DFT results

rock-salt ZrN (Fm-3m); DFT (LDA); volume of the unit cell: 91.77 Å³; number of formula units Z: 4
La6Pd7Se3 (P4/mmm); DFT-r2SCAN; volume of the unit cell: 377.6 Å³; number of formula units Z: 1
monoclinic CdHgZn$_2$S$_4$ (Cm); DFT-r2SCAN; volume of the unit cell: 360.3 Å³; number of atoms in the cell: 16
NaAuSe2 (P21/c); DFT-PBE; volume of the unit cell: 405.6 Å³; number of formula units Z: 4